Simulation summary

formula	space group	system	functional	highest phonon energy [meV]
Ga4AsP3	P-43m	holes	PBEsol on HSE06 bands + SOC	47
Rh2Ga9	No. 7	-	PBEsol	35
Ti4GeC3 MAX phase	-	-	r2SCAN	88
LaCoNiAs2	P4/nmm	-	r2SCAN	35